Simulation summary

InGaO3 II
functional: DFT (r2SCAN)
lattice dilation term of the bandgap temperature coefficient at room temperature: -0.14 meV/K
zero-point lattice expansion (ZPLE) contribution to the band gap ZPR: -59 meV
thermal expansion (TE) correction to the static-lattice bandgap at room temperature: -78 meV

F-43m SiC(110) on P42/mnm GeO2(110)
functional: r2SCAN+rVV10 with HSE06 band edges
VBM of SiC relative to GeO2: 1.95 eV
CBM of SiC relative to GeO2: 0.43 eV

ScMnSi (space group P-62m)
functional: DFT (r2SCAN)
nearest-neighbour bond length d(Mn–Si): 2.52 Å
nearest-neighbour bond length d(Sc–Si): 2.78 Å

Rb2LaInO4 (space group P2/m)
functional: mBEEF
ΔE_f: -2.23 eV atom⁻¹